Calculations on Ag₂VF₆ in P2₁/c, No. 14 with r2SCAN+U yield a VBM offset between the two spin channels of 0.34 eV and an absolute difference between majority- and minority-spin CBM energies of 0.77 eV.

Calculations on IrRh₅Ni₃ in P31m, No. 157 with AM05 yield an electronic density of states near the Fermi level (within about 0.2 eV) of 1.546 states/eV per atom, a spin polarization near the Fermi level of -11.62 % and a largest atomic spin magnetic moment of 0.346 μ_B.

Calculations on Ti₆Bi₂N in P3̄m1, No. 164 with DFT (r2SCAN) yield a lightness in the CIE L*a*b* color space of 75, a color coordinate a* of 1, a b* of 6 and a colour coordinate C* (CIELAB) of 6.

With hybrid DFT (HSE06), we obtain for Nd₄Os₆O₁₉ in I23, No. 197 (remark: 4f levels left out) a theoretical E_g of 0.46 eV.